Computed values

r²SCAN predicts that ordered PbS0.25Te0.75 in R-3m, #166 (ε_biax = -1.5% in the (0001) plane) has an electron effective mass of 0.16 m0.
r2SCAN+U predicts that V3(PO4)2 in P21/c has an electron effective mass of 0.83 m0.
PBEsol predicts that MgZnCdSe3 in P1, #1 has an electron effective mass of 0.12 m0.
r2SCAN+rVV10 predicts that C36H38N4O2 in C2, #5 has an electron effective mass of 3.70 m0.
r²SCAN gives Ag3AsS4 in Pmn21 (+2% biaxial strain in the (100) plane) an electron effective mass of 0.17 m0.
rVV10 predicts that I8BrCl3 in P1, #1 has an electron effective mass of 0.78 m0.
r2SCAN+rVV10 predicts that C13H9NO6 in P-1 has an electron effective mass of 9.90 m0.
r²SCAN predicts that YAgSnSe3 in Cmcm, #63 has an electron effective mass of 0.43 m0.
r2SCAN+U gives 2H-CuFeO2 in P6_3/mmc, #194 an electron effective mass of 3.30 m0.
r2SCAN+U gives Li4CrSnO6 in C2, #5 an electron effective mass of 12.00 m0.
r²SCAN gives C8H8BrNO2 in P2_1, #4 an electron effective mass of 4.14 m0.
r2SCAN+rVV10 predicts that β-Ti(H2PO4)(PO4) has an electron effective mass of 8.40 m0.
r²SCAN predicts that ordered Sn0.5Si2.5N4 in Pm, #6 (strained +6.75% in shear between [010] and [001]) has an electron effective mass of 0.51 m0.
r2SCAN+rVV10, without spin-orbit coupling, over all directions predicts that PbBi2Se4 in R-3m has an electron effective mass of 0.20 m0.
HISS gives ScTlS2 in R-3m, #166 an electron effective mass of 0.60 m0.
r²SCAN gives Na2CaPd2O6 in C2/m an electron effective mass of 2.40 m0.
r²SCAN gives Mg2PaOsO8 in Cmmm, #65 an electron effective mass of 3.70 m0.
r²SCAN predicts that KAsO3 in P-1, #2 has an electron effective mass of 0.64 m0.
r2SCAN+rVV10 gives RbNaAl2Br8 in R-3, #148 an electron effective mass of 0.37 m0.
r²SCAN predicts that AgScS2 in P3m1 has an electron effective mass of 0.92 m0.
r2SCAN+rVV10 gives Cs2Rh3S4 in Fmmm, #69 an electron effective mass of 4.00 m0.
LDA predicts that C14H4Cl6N4 in P-1, #2 (remark: doubtful) has an electron effective mass of 4.59 m0.
r2SCAN+rVV10 gives RbInSnCl4 in I4mm an electron effective mass of 0.36 m0.
r²SCAN predicts that Sr3CaN2F2 in R-3m, #166 has an electron effective mass of 0.40 m0.
r²SCAN predicts that Sb7O5F11 in C2, #5 has an electron effective mass of 2.70 m0.
r²SCAN gives RbAl3P6O20 in C222_1, #20 an electron effective mass of 0.52 m0.
r2SCAN+U gives Ca2MnNb2O8 in C2/c, #15 an electron effective mass of 9.00 m0.
r²SCAN gives Sr2Cu(PO4)2 in C2/m, #12 an electron effective mass of 12.00 m0.
r²SCAN predicts that CdTiSeO6 in P-31c, #163 (at the lattice parameters of CdTiTeO6) has an electron effective mass of 0.54 m0.
r2SCAN+U predicts that RbK2GdCr2O8 in C2 has an electron effective mass of 8.40 m0.
r²SCAN predicts that RbTlPtF6 in P312, #149 has an electron effective mass of 4.70 m0.
PBEsol predicts that KTl2InF4 in Pm, #6 has an electron effective mass of 0.54 m0.